{"formula": "Cs1 Pt2 Se3", "sg": "R-3m", "case": "electrons", "xc": "HSE06 + spin-orbit coupling", "Seebeck coefficient (1e+18 cm⁻³ doping, 300 K) [μV K⁻¹]": -489, "Seebeck coefficient (1e+19 cm⁻³ doping, 300 K) [μV K⁻¹]": -294, "Seebeck coefficient (1e+20 cm⁻³ doping, 300 K) [μV K⁻¹]": -122, "Seebeck coefficient (1e+21 cm⁻³ doping, 300 K) [μV K⁻¹]": -31}
{"formula": "Ag1 La5 S8", "sg": "I-4", "case": "electrons", "xc": "r²SCAN + spin-orbit coupling", "Seebeck coefficient (1e+18 cm⁻³ doping, 300 K) [μV K⁻¹]": -479, "Seebeck coefficient (1e+19 cm⁻³ doping, 300 K) [μV K⁻¹]": -284, "Seebeck coefficient (1e+20 cm⁻³ doping, 300 K) [μV K⁻¹]": -115, "Seebeck coefficient (1e+21 cm⁻³ doping, 300 K) [μV K⁻¹]": -41}
{"formula": "Ba1 Pt1", "sg": "P63/mmc", "case": "holes", "xc": "HSE06 + spin-orbit coupling", "Seebeck coefficient (1e+18 cm⁻³ doping, 300 K) [μV K⁻¹]": -16, "Seebeck coefficient (1e+19 cm⁻³ doping, 300 K) [μV K⁻¹]": -16, "Seebeck coefficient (1e+20 cm⁻³ doping, 300 K) [μV K⁻¹]": -13, "Seebeck coefficient (1e+21 cm⁻³ doping, 300 K) [μV K⁻¹]": 25}
{"formula": "H3 Li1 O6 Se2", "sg": "Pc", "case": "holes", "xc": "r²SCAN + spin-orbit coupling", "Seebeck coefficient (1e+18 cm⁻³ doping, 300 K) [μV K⁻¹]": 640, "Seebeck coefficient (1e+19 cm⁻³ doping, 300 K) [μV K⁻¹]": 442, "Seebeck coefficient (1e+20 cm⁻³ doping, 300 K) [μV K⁻¹]": 251, "Seebeck coefficient (1e+21 cm⁻³ doping, 300 K) [μV K⁻¹]": 100}
{"formula": "CdGaSbSe", "sg": "R3m", "case": "electrons", "xc": "HSE06 + spin-orbit coupling", "Seebeck coefficient (1e+18 cm⁻³ doping, 300 K) [μV K⁻¹]": -173, "Seebeck coefficient (1e+19 cm⁻³ doping, 300 K) [μV K⁻¹]": -56}
{"formula": "Bi1 Ca2 O6 Sb1", "sg": "R3", "case": "holes", "xc": "r²SCAN + spin-orbit coupling", "Seebeck coefficient (1e+18 cm⁻³ doping, 300 K) [μV K⁻¹]": 716, "Seebeck coefficient (1e+19 cm⁻³ doping, 300 K) [μV K⁻¹]": 518, "Seebeck coefficient (1e+20 cm⁻³ doping, 300 K) [μV K⁻¹]": 320, "Seebeck coefficient (1e+21 cm⁻³ doping, 300 K) [μV K⁻¹]": 130}
{"formula": "Ag1 Bi2 Cl1 Se3", "sg": "P21/m", "case": "holes", "xc": "HSE06 + spin-orbit coupling", "Seebeck coefficient (1e+18 cm⁻³ doping, 300 K) [μV K⁻¹]": 629, "Seebeck coefficient (1e+19 cm⁻³ doping, 300 K) [μV K⁻¹]": 432, "Seebeck coefficient (1e+20 cm⁻³ doping, 300 K) [μV K⁻¹]": 242, "Seebeck coefficient (1e+21 cm⁻³ doping, 300 K) [μV K⁻¹]": 74}
{"formula": "Be2 Te3 Zn1", "sg": "Cc", "case": "holes", "xc": "HSE06 + spin-orbit coupling", "Seebeck coefficient (1e+18 cm⁻³ doping, 300 K) [μV K⁻¹]": 445, "Seebeck coefficient (1e+19 cm⁻³ doping, 300 K) [μV K⁻¹]": 251, "Seebeck coefficient (1e+20 cm⁻³ doping, 300 K) [μV K⁻¹]": 89, "Seebeck coefficient (1e+21 cm⁻³ doping, 300 K) [μV K⁻¹]": 28}
{"formula": "Hf1 O8 W2", "sg": "P-3m1", "case": "holes", "xc": "r²SCAN + spin-orbit coupling", "Seebeck coefficient (1e+18 cm⁻³ doping, 300 K) [μV K⁻¹]": 780, "Seebeck coefficient (1e+19 cm⁻³ doping, 300 K) [μV K⁻¹]": 582, "Seebeck coefficient (1e+20 cm⁻³ doping, 300 K) [μV K⁻¹]": 384, "Seebeck coefficient (1e+21 cm⁻³ doping, 300 K) [μV K⁻¹]": 191}